trivanadium heptoxide (C2/c, #15)
functional: HSE
calculated E_g^dir: 2.20 eV

Hg5Cd2Te7 (R-3m, #166)
functional: r²SCAN
mean atomic volume: 28.3 Å3/atom

Y6Te3Se2 (R-3m, #166)
functional: r²SCAN+rVV10
mean atomic volume: 27.8 Å3/atom

YNbPd2Se5 (C2, #5)
functional: r²SCAN+rVV10
net spin moment: 0.00 μB per atom